crystal, space group, system, functional, result
Ag₂SO₃, #14, -, r2SCAN, bulk modulus divided by modulus of rigidity 4.13; longitudinal sound velocity v_L 3.55 km/s; transverse sound velocity 1.52 km/s; v_m 1.72 km/s; Θ_D 209 K; minimum lattice thermal conductivity 0.61 W/(m K)
Sr2(CN2)Cl2, C2/m, "La on Sr's site, in the growth that favours it most", r²SCAN with HSE06 band edges, formation energy in the +1 charge state with the Fermi level at the valence band maximum -2.72 eV; formation energy in the 0 charge state with the Fermi level at the valence band maximum 1.83 eV; formation energy in the -1 charge state with the Fermi level at the valence band maximum 6.11 eV; formation energy in the -2 charge state with the Fermi level at the valence band maximum 11.76 eV; formation energy in the -3 charge state with the Fermi level at the valence band maximum 17.89 eV
BiCrO3, R3c, -, r2SCAN, compression modulus 139 GPa
Ag₃AuSe₂, #214, "Mg_Au center, 1 in 4", r2SCAN, "lattice parameter a 10.07 Å; ⟨d_NN⟩ (dopant site, 2-fold coordination) 2.502 Å; per-atom volume change ΔV/V_0 1.022 %"